| compound | space group | theory | remark | result |
|---|---|---|---|---|
| a-Mo-Si (50 at.% Si, balance Mo) | - | r²SCAN | a learned potential made the glass | states at Fermi level 0.51 per eV per atom; bare Sommerfeld coefficient 1.4 ×10⁻⁴ k_B/K per atom |
| trigonal Sc3Ru2Zn | P-3m1 | r²SCAN | - | energy above hull 11 meV/atom; cohesive energy 4.92 eV/atom; states at Fermi level 0.42 per eV per atom; unenhanced Sommerfeld coefficient 5.94 mJ/(mol K²); density 6.61 g/cm³ |